monoclinic Ca3Si8P14 in P2_1/c, C incorporated on the P sublattice (C_P), Wyckoff 4e, x = 0.42, y = 0.68, z = 0.72 by HSE06 -> (0/-) CTL above the VBM 0.04 eV, (0/-) CTL below the CBM 1.49 eV